Simulation summary

Q: What does HSE06 give for Cu3Au-type Pt₃In?
A: The density of states within about 0.2 eV of the Fermi level is 0.594 states/eV per atom and the mean Fermi velocity is 4.963 10⁵ m/s.

Task: estimate the LDA result for Mn₃FePd₂ (space group P4/mmm, no. 123).
Answer: density of states within about 0.2 eV of the Fermi level 0.899 states/eV per atom, spin polarisation near the Fermi level 25.85 % and largest spin moment on one atom 3.550 μB

Q: What does WC give for NiAl2S4 (space group C2/m) (on the lattice of NiCr2S4)?
A: The density of states within about 0.2 eV of the Fermi level is 0.417 states/eV per atom.

Q: What does LDA+SOC give for SrPbFeTaO₆ (space group F-43m, no. 216) (remark: not the ground state)?
A: The density of states within about 0.2 eV of the Fermi level is 0.317 states/eV per atom, the largest spin moment on one atom is 3.633 μB and the largest orbital moment on one atom, in size is 0.047 μB.

Q: What does LDA give for ZrHfN₂ (space group Pmmn, no. 59)?
A: The density of states within about 0.2 eV of the Fermi level is 0.300 states/eV per atom.

Task: estimate the PBEsol result for the (110) facet of MoPd₈ (space group I4/mmm, no. 139) (11.6 Å thick layer).
Answer: density of states within about 0.2 eV of the Fermi level 0.944 states/eV per atom

Task: estimate the r2SCAN+rVV10 result for Cr₃Mn₄ (space group I4/mmm, no. 139).
Answer: density of states within about 0.2 eV of the Fermi level 1.093 states/eV per atom

Q: What does r2SCAN give for Ca₂NdRuO₆ (space group Fm-3m, no. 225) (remark: doubtful: the cell isn't fully relaxed)?
A: The density of states within about 0.2 eV of the Fermi level is 0.895 states/eV per atom, the spin polarisation near the Fermi level is 20.20 % and the largest spin moment on one atom is 2.357 μB.

Task: estimate the PBEsol result for PtCu2 (space group P-3m1).
Answer: density of states within about 0.2 eV of the Fermi level 0.370 states/eV per atom

Q: What does MS-B86bl give for a two-dimensional structure of MoReS₃Te (space group Pmn2₁, no. 31) (1 layer thick) (remark: doubtful: the differences between the cells may be largely numerical noise or rounding)?
A: The density of states within about 0.2 eV of the Fermi level is 0.629 states/eV per atom.

Task: estimate the LDA result for Pt₂Si₃ (space group P6₃/mmc, no. 194) (at p = 4 GPa).
Answer: density of states within about 0.2 eV of the Fermi level 0.277 states/eV per atom

Q: What does HISS give for ZnGaSnBi₃ (space group Imm2, no. 44)?
A: The density of states within about 0.2 eV of the Fermi level is 0.040 states/eV per atom.